Simulation summary

At the r²SCAN+rVV10 level, orthorhombic CdNa2Cl4 (space group Pbam, #55) shows a unit cell volume (Z = 2) of 321.7 Å³. At the r2SCAN meta-GGA level, Be2B2O5 (space group Pna21) shows a cell volume of 256.7 Å³ and a number of formula units Z of 4. At the DFT (PBEsol) level, Pd4Pt4SiGe3 (space group I4mm) shows a unit-cell volume of 369.1 Å³ and a number of atoms in the cell of 24. According to r²SCAN+U, monoclinic Fe2CoLi4O7 (space group C2, #5) has a unit cell volume of 303.0 Å³ and a number of atoms in the cell of 28. According to DFT (PBE), trigonal Fe4WTa (space group P-3m1, #164) has a cell volume V of 151.6 Å³, a number of formula units Z of 2 and a volume per atom of 12.63 Å³. According to r2SCAN meta-GGA, orthorhombic RuNbGe (space group Pnma, #62) has a conventional cell volume (Z = 4) of 185.6 Å³. At the PET-OMat-S (machine-learned potential) level, TiNi5 (space group C2/m) shows a cell volume (12 atoms) of 136.9 Å³. At the DFT (PBEsol) level, cubic Ni3Nb (space group Pm-3m, #221) shows a cell volume V of 48.04 Å³, a number of formula units Z of 1 and a volume per atom of 12.01 Å³. According to DFT (PBEsol), trigonal Ga2AlAs3 (space group P3m1, #156) has a unit-cell volume of 136.7 Å³ and a number of formula units Z of 1. According to DFT (PBE), orthorhombic SnHfO4 (space group Cmmm, #65) has a volume of the unit cell (Z = 2) of 152.5 Å³ and a volume per atom of 12.71 Å³. According to PET-OMat-S (machine-learned potential), rhombohedral InKPI (space group R3m, #160) has a unit cell volume (hexagonal axes, Z = 3) of 384.6 Å³. At the r²SCAN+U level, MgCrO3 (space group Pnma) shows a unit cell volume of 185.4 Å³ and a number of atoms in the cell of 20.